Simulation summary

Q: What does r2SCAN+rVV10 give for RbLiZnPo2 [I-4m2, no. 119]?
A: The energy above hull (E_hull) is 0.0 meV per atom, the cohesive energy Ec is 2.63 eV per atom, the mass per unit volume is 6.12 g/cm3 and the formation energy with SOC is -0.739 eV per atom.

Q: What does r2SCAN+rVV10 shifted to the HSE06 gap give for KCrP2SeS6 [C2, no. 5]?
A: The direct optical absorption onset E_onset at 1 μm⁻¹ is 3.04 eV, the calculated absorption onset relative to the band gap is 0.00 eV, the direct optical absorption onset E_onset at 10 μm⁻¹ is 3.42 eV, the direct-transition absorption coefficient α(589 nm) is 0.00 per μm and the ideal PCE at 0.5 μm absorber thickness (direct transitions only) is 3.9 %.

Q: What does DFT-r2SCAN give for Ca2RuIr3Ga4 [P-4m2]?
A: The cell volume per atom is 18.2 A^3/atom.

Task: estimate the r2SCAN+rVV10 result for LaZnSb [P3m1, no. 156].
Answer: density of states at the Fermi level with spin-orbit coupling 0.02 per eV per atom

Task: estimate the r2SCAN+U+rVV10 result for NiRh2F11 [Iba2, no. 45].
Answer: average electron effective mass 9.80 m_e

Task: estimate the DFT-r2SCAN result for paradamite (Zn2(AsO4)(OH)).
Answer: static dielectric constant 8.4

Task: estimate the DFT-PBEsol result for Ti3Co4Cu [R-3m].
Answer: cell volume per atom 12.0 A^3/atom

Q: What does DFT-HSE06 give for O-site N in zirconium-silicon-oxygen glass (16.7 at.% Zr, 16.7 at.% Si and 66.7 at.% O) (remark: this method failed its lab check; a learned potential made the glass)?
A: The std. dev. of the +1/0 charge transition level (above VBM, over sites) is 0.53 eV, the std. dev. of the 0/-1 charge transition level (above VBM, over sites) is 0.57 eV and the std. dev. of the +1/-1 charge transition level (above VBM, over sites) is 0.49 eV.

Q: What does r2SCAN+D3(BJ)+SOC give for Ba3Ti2O7 [Fmm2] (-1.5% uniaxial strain along [010])?
A: The cell volume per atom is 14.1 A^3/atom.

Q: What does DFT-r2SCAN give for the (11-21) face of YIr3Ga2 [P6/mmm, no. 191] (terminated by half a plane of Ir, with YIr2Ga2 beneath)?
A: The mean tensile surface stress (τ11 + τ22)/2 is 2.0 N/m.

Q: What does r2SCAN+rVV10 with HSE06 band edges give for a cubic ScPt(111) contact to rhombohedral Cs2O(0001) (remark: this method failed a lab check: a barrier's change between two metals on one substrate)?
A: The electron injection barrier is 1.66 eV and the hole injection barrier is 0.607 eV.

Q: What does DFT-r2SCAN give for ordered BaMg2Ga1.5Al0.5 [P-4m2, no. 115]?
A: The nearest-neighbour Mg–Ga distance is 2.79 Å, the nearest-neighbour Mg–Al distance is 2.83 Å and the nearest-neighbour Ba–Mg distance is 3.62 Å.

Q: What does r2SCAN+U give for La3NpO7 [P-1]?
A: The energy above hull (E_hull) is 0.0 meV per atom and the mass per unit volume is 7.12 g/cm3.

Task: estimate the r2SCAN+rVV10 result for NaHgGaBr4 [C2/m].
Answer: size of the Ga NMR quadrupolar coupling CQ 18.7 MHz and highest NQR transition frequency for Ga 10.1 MHz

Task: estimate the DFT-PBEsol result for the (100) face of NiAgCu5 [I4mm, no. 107] (5.3 Å slab).
Answer: density of states within about 0.2 eV of the Fermi energy 0.613 states/eV per atom

Task: estimate the DFT-HSE06 result for the (100) face of triclinic samarium borate (terminated by 2 O, with Sm beneath, from the bulk band edges) (remark: 4f levels left out).
Answer: E_vac − E_CBM -0.23 eV

Task: estimate the DFT-r2SCAN result for Al8Si [I4/mmm, no. 139].
Answer: incompressibility 93 GPa

Task: estimate the DFT-PBEsol result for Cu2Al [I4/mmm].
Answer: cell volume per atom 12.2 A^3/atom

Q: What does DFT (LDA) give for gamma titanium aluminide (strained +1.2% in shear between [001] and [110])?
A: The density of states within about 0.2 eV of the Fermi energy is 0.895 states/eV per atom, the Fermi-surface average of vF is 3.712 10⁵ m/s, the strain energy Es is 0.864 meV per atom and the shear stress σs is 1.508 GPa.

Task: estimate the PET-MAD-S 1.6 (machine-learned potential) result for Ru3ZnAl4 [Pmmm, no. 47].
Answer: formation energy from the elements -0.66 eV per atom

Task: estimate the DFT-r2SCAN result for CrAl5 [R-3c].
Answer: magnetization M 0.00 μB per atom

Q: What does r2SCAN with HSE06 band edges give for a vacant Y site in CaY2O4 [Cmcm, no. 63] (growth conditions most conducive to defect formation) (remark: further charges may be stable)?
A: The formation energy in the -3 charge state with the Fermi level at the valence band maximum is 8.57 eV.

Task: estimate the DFT-r2SCAN result for MnRhIrPt [Pmmm, no. 47].
Answer: (ρλ)_max (worst transport axis) 10.7 ×10⁻¹⁶ Ω m²

Task: estimate the DFT-r2SCAN result for Ca2Ni4ZnSb3 [P-4m2, no. 115].
Answer: Ni 3d electron count per atom (filled states) 9.0, occupied Ni 3d band centre relative to EF -1.82 eV, Zn 3d electron count per atom (filled states) 10, occupied Zn 3d band centre relative to EF -7.50 eV, Sb 5s electron count per atom (filled states) 1.7 and occupied Sb 5s band centre relative to EF -10.20 eV